We ran r2SCAN on AuIn<sub>5</sub>Sr in P4/mmm and found that its 5d-projected electron count per Au site in the occupied bands is 9.5, its occupied Au 5d band center relative to the Fermi level is -5.40 eV, its 5s-projected electron count per In site in the occupied bands is 1.3, its occupied In 5s band center relative to the Fermi level is -5.26 eV, its 5p-projected electron count per In site in the occupied bands is 2.0 and its occupied In 5p band center relative to the Fermi level is -3.04 eV.
When Bi2MgTe4 in R-3m is calculated with vdW-DF-cx, the E<sub>exfol</sub> is 22.6 meV/Å^2, the ionisation energy of a free-standing layer is 5.275 eV, the areal magnetization of an isolated monolayer is 0 μB per nm², the theoretical monolayer E<sub>g</sub>,dir − E<sub>g</sub> is 0.26 eV and the theoretical bandgap difference ΔE<sub>g</sub> (isolated layer minus bulk crystal) is 0.60 eV.
When Ge<sub>2</sub>NbSi<sub>2</sub>W in Cmmm is calculated with r2SCAN, the mass density is 8.948 g/cc, the mean distance to the closest neighbouring atom is 2.669 Å, the a-axis lattice constant is 4.675 Å, the b is 8.149 Å, the lattice parameter c is 4.659 Å and the mean distance d<sub>avg</sub> of the 10 nearest atoms from the Nb site is 2.703 Å.
We ran r2SCAN+rVV10 on PtSbSr in P-6m2 and found that its bare Drude plasma energy is 4.82 eV, its lowest of the three principal unscreened plasma energies is 2.99 eV, its lowest bulk plasmon energy is 3.36 eV, its onset of interband transitions is 0.84 eV, its width of the transparency window above the plasmon is 0.00 eV and its −ε′/ε″ (633 nm) is 0.38.
When Gd<sub>2</sub>O<sub>5</sub>Sn in Cm is calculated with r2SCAN+rVV10, the theoretical energy band gap is 2.76 eV.
We ran r2SCAN on AgIrZn<sub>4</sub> in C2/m and found that its unscreened plasma frequency is 6.28 eV, its root mean square (RMS) electron velocity on the Fermi surface is 8.68 ×10⁵ m/s, its product of resistivity and mean free path is 11.2 ×10⁻¹⁶ Ω m², its minimum plasma frequency is 5.75 eV, its maximum plasma energy ħω_p is 6.74 eV and its ρλ along the most favorable axis is 9.91 ×10⁻¹⁶ Ω m².
When Cl<sub>6</sub>KTiTl<sub>2</sub> in P-1 is calculated with HSE06, the theoretical energy band gap is 2.56 eV.
We ran r2SCAN with spin–orbit coupling on p-type carriers in K<sub>2</sub>Se<sub>3</sub> in Cmc2<sub>1</sub> (remark: The undoped crystal's own electrons and holes change the coefficient by 10 μV/K or more up to 10¹⁹ per cm³ at 900 K, and the second set's often at heavier doping and lower temperature too. Those values, of which some even have their sign reversed, hang on the gap, and on giving electrons and holes the same relaxation time. r2SCAN usually makes a gap too narrow. HSE06 gives these bands a gap of 1.49 eV) and found that its absolute Seebeck coefficient S(T = 300 K) at doping level N = 1e+18 cm⁻³ is 643 uV/K, its absolute Seebeck coefficient S(T = 300 K) at doping level N = 1e+19 cm⁻³ is 445 uV/K, its absolute Seebeck coefficient S(T = 300 K) at doping level N = 1e+20 cm⁻³ is 249 uV/K and its absolute Seebeck coefficient S(T = 300 K) at doping level N = 1e+21 cm⁻³ is 75 uV/K.